| formula | space group | system | theory | remark | result | measured |
|---|---|---|---|---|---|---|
| tetragonal GaAsO4 | I4_1md | - | HSE06 | - | calculated least direct gap 2.53 eV; density 6.09 g/cm³; energy above competing phases 106 meV/atom | GaAsO4 (hexagonal, P3121): density = 4.2 g/cm³ (calculated from X-ray cell) |
| monoclinic VNbSe4 | P2/m | atomically thin sheet, number of layers: 1 | PBE+D3(BJ) | - | cleavage energy 0.6 J/m² | - |
| zinc-blende BeTe | - | ε_[111] = +2%, uniaxial | GFN1-xTB (tight binding) | - | energy relative to the unstrained cell 4.606 meV/atom; uniaxial stress, positive in tension 3.424 GPa | - |
| orthorhombic PtGeO4 | Fdd2 | temperature: 300, grain: 20 | r²SCAN | - | lattice thermal conductivity in its best direction at 300 K by the Boltzmann equation in r2SCAN 31.64 W/(m K); mean lattice thermal conductivity with one isotope of each element at 300 K by the Boltzmann equation in r2SCAN 23.74 W/(m K); share of the heat-carrying phonons' scattering that is by four-phonon collisions at 300 K by the Boltzmann equation in r2SCAN 10 %; free path beyond which half of the heat is carried at 300 K by the Boltzmann equation in r2SCAN 50.1 nm | - |
| monoclinic Ag2WTcO6 | P2_1/c | - | r²SCAN+U | - | volume 12 Å³ per atom | - |
| orthorhombic PrNiH3 | Cmcm | compare: mixture | RPBE | 4f levels left out | band gap in RPBE 0.00 eV | - |
| orthorhombic Na2MnBr4 | Cmmm | - | r²SCAN+U+rVV10 | - | net moment 0.0 μB per atom | - |
| tetragonal Rb3(BF4)F2 | P-42_1m | - | r²SCAN | - | energy of formation -2.9 eV per atom | - |
| orthorhombic Rb2AgInBr3Cl3 | Fmm2 | - | SCAN | doubtful: it includes the strain energy of another functional's geometry | energy of mixing from Rb2AgInBr6 and Rb2AgInCl6 in the Fm-3m structure 4.236 meV/atom | - |
| rhombohedral Ga3AlAs4 | R3m | - | LDA | - | calculated smallest direct gap 0.669 eV | Ga0.75Al0.25As (alloy, F-43m): band gap = 1.81 eV (film, 300 K, direct, reflectivity) |
| Rb2Be2O3 | C2/c | - | r²SCAN+rVV10 | - | energy of formation -2.3 eV per atom | - |
| wurtzite SiGe | - | - | rSCAN | - | volume 21 Å³ per atom | - |
| cubic CsZnCl3 | Pm-3m | - | MACE-MPA-0+D3(BJ) (machine-learned potential) | - | lowest optical phonon at the zone centre (negative if imaginary) 38.41 cm⁻¹ | - |
| rutile GeO2 | - | - | PET-OMAD-S (machine-learned potential) | without LO-TO splitting | top optical phonon 810 cm⁻¹ | highest zone-centre phonon = 870 cm⁻¹ (rutile, single crystal, B2g, Raman) |
| tetragonal TiVO4 | P-42_1m | (100)-oriented surface, 9.1 Å slab | vdW-DF-cx | - | largest spin moment on one atom 1.317 μB | - |
| orthorhombic Sr2Mg2Au | Immm | wavelength: 350, thickness: 10 | PBEsol, from the optical spectrum | - | plasma energy of the free electrons 4.10 eV | - |
| CsAu3Sb2 | R-3m | - | r²SCAN | - | energy of formation -0.2 eV per atom | - |
| tetragonal CsKI2 | P4/mmm | - | PBEsol | - | bulk modulus 11 GPa | - |
| orthorhombic Zr4Nb5WAl2 | Amm2 | - | PBEsol with the coupling to phonons | - | Sommerfeld coefficient γ 98.97 mJ/(mol K²) | - |
| tetragonal Pb2SnS2Se | I4/mmm | +1.5% (001) biaxial strain | LDA | - | energy relative to the unstrained cell 5.394 meV/atom; mean in-plane stress, positive in tension 2.262 GPa | - |
| tetragonal LiCu | P4/mmm | - | r²SCAN | - | density of states within about 0.4 eV of the Fermi level 0.301 states/eV per atom | - |
| tetragonal Cu2MoSe4 | I-42m | - | PBE | - | energy of formation -0.4 eV per atom | - |
| tetragonal CdSb2O6 | P4_2/mnm | (101)-oriented surface | r²SCAN+rVV10 | - | surface energy 1.4 J/m² | - |
| tetragonal Rb4Na2Pd3H6 | I4/mmm | - | r²SCAN | - | density 3.82 g/cm³; energy above competing phases 44 meV/atom; cohesive energy 2.35 eV/atom | - |